DFT results

Q: What does r2SCAN+U give for PdCu5Y2Ba4O14 [Pmmm, No. 47]?
A: The unit cell volume is 351.8 Å³ and the number of formula units Z is 1.